Computed values

Task: estimate the r²SCAN+rVV10 result for LiSb4Te7 (P-3m1).
Answer: volume of the unit cell 372.7 Å³ and number of formula units Z 1

Task: estimate the PBEsol result for NbNi4Ru2Si10W (No. 5).
Answer: volume of the unit cell 511.6 Å³, number of atoms in the cell 36 and volume per atom 14.21 Å³

Q: What does r²SCAN give for CuGe4P3 (No. 20)?
A: The volume of the unit cell is 640.3 Å³ and the number of atoms in the cell is 32.

Q: What does HSE06 give for Ag2GeTe3 (No. 8)?
A: The volume of the unit cell (12 atoms) is 378.7 Å³.

Task: estimate the PBEsol result for In4N3P (No. 156).
Answer: volume of the unit cell 140.9 Å³, number of formula units Z 1 and volume per atom 17.61 Å³

Task: estimate the revPBE result for GdPd3 (No. 221).
Answer: volume of the unit cell 73.04 Å³ and number of atoms in the cell 4

Task: estimate the r²SCAN result for SSbSm (No. 129).
Answer: volume of the unit cell (Z = 2) 148.9 Å³

Q: What does PBE give for Co4AlFe3 (Im-3m)?
A: The volume of the unit cell is 184.6 Å³, the number of atoms in the cell is 16 and the volume per atom is 11.54 Å³.

Task: estimate the MACE-MPA-0 (machine-learned potential) result for AlGaSe4Sr (No. 40).
Answer: volume of the unit cell (Z = 4) 775.1 Å³

Q: What does PBEsol give for PuPt (Cmcm)?
A: The volume of the unit cell (Z = 4) is 173.3 Å³.

Task: estimate the PET-OMAD-S (machine-learned potential) result for AlAs3Ga2 (No. 156).
Answer: volume of the unit cell (6 atoms) 136.7 Å³ and volume per atom 22.79 Å³

Task: estimate the AM05 result for S2SnSr (No. 166).
Answer: volume of the unit cell (hexagonal axes) 310.7 Å³ and number of formula units Z 3

Task: estimate the optB88-vdW result for Cs3Po2TaTe2 (No. 42).
Answer: volume of the unit cell 1591 Å³ and number of atoms in the cell 32

Q: What does rev-vdW-DF2 give for Au3KO2 (No. 164)?
A: The volume of the unit cell (6 atoms) is 136.8 Å³.

Task: estimate the HSE06 result for BaPt2As (Fddd).
Answer: volume of the unit cell (Z = 8) 889.4 Å³

Task: estimate the SevenNet-l3i5 (machine-learned potential) result for YTeF (P4/nmm) (remark: doubtful: it relaxed to a cell whose proportions differ from the given one's by over 8%).
Answer: volume of the unit cell (Z = 2) 143.7 Å³

Q: What does r²SCAN give for BBeGdOs3 (No. 194)?
A: The volume of the unit cell is 166.3 Å³ and the number of atoms in the cell is 12.

Q: What does PBEsol give for C2GaPbZr4 (No. 187)?
A: The volume of the unit cell (8 atoms) is 139.0 Å³.

Q: What does PBEsol give for CdB2GeO6 (R-3)?
A: The volume of the unit cell (hexagonal axes) is 290.9 Å³ and the number of formula units Z is 3.

Q: What does rigid-ion Morse (force field) give for ordered Zr0.75Ti0.25O2 (No. 121)?
A: The volume of the unit cell is 268.8 Å³ and the number of atoms in the cell is 24.

Q: What does r²SCAN+rVV10 give for As2K2MgYb (No. 115)?
A: The volume of the unit cell (6 atoms) is 174.3 Å³.

Q: What does MACE-MPA-0 (machine-learned potential) give for O3SrTi (No. 156)?
A: The volume of the unit cell is 64.58 Å³ and the number of formula units Z is 1.

Q: What does r²SCAN+rVV10 give for MgO8P2Sn (No. 12)?
A: The volume of the unit cell is 268.8 Å³ and the number of atoms in the cell is 24.

Task: estimate the r²SCAN result for Heusler Cu2GaSc.
Answer: volume of the unit cell 230.6 Å³, number of formula units Z 4 and volume per atom 14.41 Å³